Computed values

- Ru2LuB2 in I4/mmm, tetragonal: SevenNet-l3i5 (machine-learned potential) (remark: doubtful: this method may have relaxed the cell to another structure than the given one) lowest optical phonon at the zone centre (negative if imaginary) 106.4 cm⁻¹